First-principles data

At the r2SCAN+U level, ScCu3O6 (Cmmm, orthorhombic) shows a unit cell volume (20 atoms) of 203.4 Å³ and a volume per atom of 10.17 Å³.